trigonal MgZn5O6 in P-3m1 | MACE-MPA-0 (machine-learned potential) | lowest optical phonon at the zone centre (negative if imaginary): 63.74 cm⁻¹
tetragonal WAgGa in P4/nmm | PBEsol | lowest optical phonon at the zone centre (negative if imaginary): 65.39 cm⁻¹ | resistivity from phonons at 300 K (in the basal plane): 27.62 μΩ cm | resistivity from phonons at 300 K (along c): 61.12 μΩ cm | electron-phonon coupling constant λ: 0.260 | electrons' mean free path at 300 K: 9.900 nm
CdSc2ZrO in P4/mmm, on the lattice of MgSc2ZrO | r2SCAN | lowest optical phonon at the zone centre (negative if imaginary): 124.2 cm⁻¹ | resistivity from phonons at 300 K (in the basal plane): 35.86 μΩ cm | resistivity from phonons at 300 K (along c): 30.52 μΩ cm | electron-phonon coupling constant λ: 0.361 | electrons' mean free path at 300 K: 5.626 nm
orthorhombic B2NP in Pmn21, under uniaxial strain of -0.75% in the [010] direction | r2SCAN | lowest optical phonon at the zone centre (negative if imaginary): 239.6 cm⁻¹ | mean lattice thermal conductivity at 300 K: 53.94 W/(m K) | mean lattice thermal conductivity at 300 K with a single isotope of each element: 56.71 W/(m K)
trigonal CaInVF6 in P312, under uniaxial strain of -2.25% in the [0001] direction | PBEsol (remark: doubtful: the cell isn't fully relaxed) | lowest optical phonon at the zone centre (negative if imaginary): 33.02 cm⁻¹
Na2UO4 in Cmmm | r2SCAN | lowest optical phonon at the zone centre (negative if imaginary): 73.31 cm⁻¹
1T-TaSe2, under uniaxial strain of -1% in the [1-100] direction | HSE06+D3(BJ) | lowest optical phonon at the zone centre (negative if imaginary): 165.0 cm⁻¹
monoclinic Cs2SrMg2S4 in C2/m, biaxially strained by -1.6% in the (001) plane | HSE06 | lowest optical phonon at the zone centre (negative if imaginary): 37.78 cm⁻¹
TiNiCu4Al2 in Pmmm | SevenNet-0 (machine-learned potential) (remark: doubtful: it relaxed to a cell whose proportions differ from the given one's by over 8%) | lowest optical phonon at the zone centre (negative if imaginary): 93.46 cm⁻¹
zinc-blende BAs, +1.6% strain along the [110] axis, no transverse cell relaxation | PBEsol | lowest optical phonon at the zone centre (negative if imaginary): 671.5 cm⁻¹
Cu2ZnHfS4 in I-42m | PBEsol | lowest optical phonon at the zone centre (negative if imaginary): 60.15 cm⁻¹
Ba2PdO4 in Cmmm | MACE-MPA-0 (machine-learned potential) | lowest optical phonon at the zone centre (negative if imaginary): 64.18 cm⁻¹
orthorhombic Sc2HfS4 in Cmmm | PBEsol | lowest optical phonon at the zone centre (negative if imaginary): 102.8 cm⁻¹
trigonal GaAl3As2P2 in P3m1 | PBEsol | lowest optical phonon at the zone centre (negative if imaginary): 53.59 cm⁻¹
cubic MnFeNiGa in F-43m, under 10 GPa | r2SCAN | lowest optical phonon at the zone centre (negative if imaginary): 239.8 cm⁻¹
CdHgS2 in Pmn21 | r2SCAN | lowest optical phonon at the zone centre (negative if imaginary): 21.59 cm⁻¹
Ca2CdNSb in P4/mmm, on the lattice of Ca2ZnNSb | HSE12 | lowest optical phonon at the zone centre (negative if imaginary): -42.72 cm⁻¹
tetragonal BaAu2GaGe in I-4m2, biaxially strained by -1.5% in the (110) plane | PBEsol | lowest optical phonon at the zone centre (negative if imaginary): 56.36 cm⁻¹
tetragonal Li2TlI3 in P-4m2, under 4 GPa | AM05 | lowest optical phonon at the zone centre (negative if imaginary): 15.13 cm⁻¹ | mean electronic relative permittivity: 4.849 | long-wavelength refractive index (mean over directions): 2.202 | birefringence (extraordinary less ordinary index): -0.109
Ni2Ga2Al in P-3m1, -1% biaxial strain in the (0001) plane | HSE06 | lowest optical phonon at the zone centre (negative if imaginary): 160.4 cm⁻¹
tetragonal La6MnZnN2 in I4/mmm, (110) in-plane biaxial strain of +2.4%, no out-of-plane cell relaxation | r2SCAN (remark: doubtful) | lowest optical phonon at the zone centre (negative if imaginary): -140.5 cm⁻¹
4H-SnS2 in P63mc, +2.25% [1-100]/[11-20] shear strain | rVV10 | lowest optical phonon at the zone centre (negative if imaginary): 27.95 cm⁻¹
tetragonal LaZnSi in I41md | HSE06 | lowest optical phonon at the zone centre (negative if imaginary): 96.28 cm⁻¹
Ba3TiSn2O9 in P-3m1 | r2SCAN | lowest optical phonon at the zone centre (negative if imaginary): 99.19 cm⁻¹ | mean lattice thermal conductivity at 300 K: 6.854 W/(m K) | lattice thermal conductivity across the c axis at 300 K: 6.817 W/(m K) | lattice thermal conductivity along the c axis at 300 K: 6.926 W/(m K) | mean lattice thermal conductivity at 300 K with a single isotope of each element: 6.900 W/(m K)